Computed values

Compound & Space group & System & Method & Remark & Result \\
\hline
Tl$_3$Ho$_2$BiTe$_6$ & C2/m & - & r2SCAN+rVV10 & - & formation enthalpy -0.93 eV/atom \\
Ca$_2$Sb$_2$O$_7$ & P2$_1$ & - & r2SCAN+D3(BJ)-ATM & doubtful & mean electronic dielectric constant ε$_∞$ 3.914; zero-frequency electronic refractive index (directional average) 1.978 \\
CsSbSe$_2$ & P2$_1$/c & - & r2SCAN+rVV10 & - & ratio of bulk to shear moduli (K/G) 2.12; longitudinal elastic wave velocity (v$_l$) 2.52 km s⁻¹; sound velocity v$_T$ (shear mode) 1.36 km s⁻¹; average sound velocity 1.51 km s⁻¹; Debye temperature T$_D$ 137 K; κ$_L$,min 0.27 W/m·K \\
Na$_2$PtTe$_2$ & Cmc2$_1$ & - & r2SCAN+rVV10 & - & electron effective mass along a 0.21 mₑ; electron effective mass along c 1.2 mₑ; electron effective mass along [010] 4.0 mₑ \\
KCu$_2$PO$_4$ & I-42m & - & r2SCAN & - & electron band mass 0.45 mₑ \\
LaNi$_2$Sn$_2$ & I4/mmm & - & r2SCAN & - & product of resistivity and electron mean free path along the least favourable axis 13.4 ×10⁻¹⁶ Ω m² \\
PdSe$_2$O$_5$ & C2/c & hole transport & r2SCAN + spin-orbit coupling & The undoped crystal's own electrons and holes change the coefficient by 10 μV/K or more up to 10¹⁸ per cm³ at 900 K, and the second set's often at heavier doping and lower temperature too. Those values hang on the gap, and on giving electrons and holes the same relaxation time. r2SCAN usually makes a gap too narrow. HSE06 gives these bands a gap of 2.84 eV & maximum power factor per unit relaxation time (PF/τ) at 300 K 17 ×10¹⁰ W/(m K² s); maximum power factor per unit relaxation time (PF/τ) at 600 K 23 ×10¹⁰ W/(m K² s); maximum power factor per unit relaxation time (PF/τ) at 900 K 24 ×10¹⁰ W/(m K² s) \\
SrHgGeSe4 & Ama2 & - & r2SCAN+rVV10 & - & electron density-of-states effective mass 0.48 mₑ; N$_C$ (300 K) 8.3e+18 cm^-3; gap to the next-higher conduction band 0.76 eV; m$_h$* 0.64 mₑ; hole DOS effective mass 0.84 mₑ; effective density of states for holes at T = 300 K 1.9e+19 cm^-3 \\
Sc$_5$Cu$_2$ & C2/c & (11-1) surface plane & r2SCAN & - & E$_{surf}$ 1.45 J/m2 \\
BaHgSn & P6$_3$/mmc & conduction-band electrons & r2SCAN + spin-orbit coupling & The undoped crystal's own electrons and holes change the coefficient by 10 μV/K or more up to 10²⁰ per cm³ at 300 K, up to 10²⁰ at 600 K and up to 10²¹ at 900 K, and the second set's often at heavier doping and lower temperature too. Those values hang on the overlap, and on giving electrons and holes the same relaxation time. r2SCAN can close a real gap & 300 K Seebeck coefficient when doped to 1e+18 carriers per cubic centimeter 0 uV/K; 300 K Seebeck coefficient when doped to 1e+19 carriers per cubic centimeter -1 uV/K; 300 K Seebeck coefficient when doped to 1e+20 carriers per cubic centimeter -17 uV/K; 300 K Seebeck coefficient when doped to 1e+21 carriers per cubic centimeter -52 uV/K \\
R-3m Bi (0001)/Im-3m Fe (111) & - & - & r2SCAN+rVV10 & - & work of separation 1.92 J/m2; shortest film–substrate distance 2.68 Å; contact potential difference Φ(Bi) − Φ(Fe) 0.501 eV \\
Cs$_4$H$_4$TeS$_3$ & Cm & keeping the Rb$_4$H$_4$TeS$_3$ lattice & BLYP+D3 & - & calculated E$_g$ 1.26 eV \\